DFT results

Q: What does r2SCAN + SOC give for orthorhombic Hg2CdTe2Se (space group Cmc21) (remark: The undoped crystal's own electrons and holes change the coefficient by 10 μV/K or more up to 10¹⁹ per cm³ at 300 K, up to 10²⁰ at 600 K and up to 10²⁰ at 900 K, and the second set's often at heavier doping and lower temperature too. Those values, of which some even have their sign reversed, hang on the gap, and on giving electrons and holes the same relaxation time. r2SCAN can close a real gap. HSE06 gives these bands a gap of 0.25 eV)?
A: The intrinsic σ/τ along c at room temperature is 0.36 ×10¹⁸ per Ω m s, the intrinsic σ/τ along c at 600 K is 1.1 ×10¹⁸ per Ω m s and the intrinsic σ/τ along c at 900 K is 2.2 ×10¹⁸ per Ω m s.

Q: What does r2SCAN + SOC give for monoclinic ordered BeGeAs1.5P0.5 (space group C2) (remark: The undoped crystal's own electrons and holes change the coefficient by 10 μV/K or more up to 10¹⁸ per cm³ at 900 K, and the second set's often at heavier doping and lower temperature too. Those values hang on the gap, and on giving electrons and holes the same relaxation time. r2SCAN usually makes a gap too narrow. HSE06 gives these bands a gap of 1.24 eV)?
A: The intrinsic conductivity normalised by the relaxation time τ at 600 K is 0.0011 ×10¹⁸ per Ω m s and the intrinsic conductivity normalised by the relaxation time τ at 900 K is 0.035 ×10¹⁸ per Ω m s.